When Ti₄Si₂SnPb (P2/m, #10) is calculated with PBEsol, the volume is 19 Å³ per atom.